DFT-r2SCAN run on AuCu3-type YIn₃ finished: resistivity at 300 K of a square wire 8 nm wide in r2SCAN, with any correction for spin-orbit coupling = 28.4 μΩ cm, Drude lifetime of the electrons at 300 K in r2SCAN, with any correction for spin-orbit coupling = 8.5 fs, phonon-limited resistivity at 77 K by Ziman's formula = 2.66 μΩ cm, plasma energy in r2SCAN, with any correction for spin-orbit coupling = 6.56 eV, rise of the phonon-limited resistivity with temperature at 300 K in r2SCAN, with any correction for spin-orbit coupling = 0.347 % per K, ratio of the highest to the lowest resistivity by direction in r2SCAN, with any correction for spin-orbit coupling = 1.00